Computed values

Bi4TeSe5 (space group R-3m) / r²SCAN+rVV10 / volume of the unit cell (hexagonal axes, 30 atoms): 904.8 Å³
GdMnFeSi2 (space group I-4m2) / r²SCAN (remark: doubtful) / volume of the unit cell: 159.8 Å³ / number of atoms in the cell: 10 / volume per atom: 15.98 Å³
TiZr2SiO8 (space group I-4m2) / SevenNet-l3i5 (machine-learned potential) / volume of the unit cell (Z = 2): 288.0 Å³
NbMo intermetallic (space group Cmmm) / PET-OMAD-S (machine-learned potential) / volume of the unit cell: 65.25 Å³ / number of atoms in the cell: 4 / volume per atom: 16.31 Å³
Pd8Au2P (palladium gold phosphide) (space group Immm) / r²SCAN / volume of the unit cell (22 atoms): 342.8 Å³
Ir4HgAl3 intermetallic (space group P4/mmm) / SCAN+rVV10 / volume of the unit cell (Z = 1): 112.0 Å³
CuMnVO4 (copper manganese vanadium oxide) (space group Cmcm) / r²SCAN+U+rVV10 / volume of the unit cell (Z = 4): 319.8 Å³
BaCaTi2O6 (barium calcium titanium oxide) (space group P4/mmm) / GGA-PBEsol / volume of the unit cell: 119.5 Å³ / number of atoms in the cell: 10
Nb3VN4 (niobium vanadium nitride) (space group P3m1) / r²SCAN / volume of the unit cell: 99.74 Å³ / number of formula units Z: 1
Cs4GeP4Se12 (space group Pca21) / PBE0 (remark: it relaxed far from the starting structure) / volume of the unit cell: 3012 Å³ / number of atoms in the cell: 84
Al2WN4 (aluminum tungsten nitride) (space group Cc) / r²SCAN / volume of the unit cell: 728.6 Å³ / number of atoms in the cell: 56
TlSbPBr (space group R3m) / GGA-PBEsol / volume of the unit cell (hexagonal axes): 329.4 Å³ / number of formula units Z: 3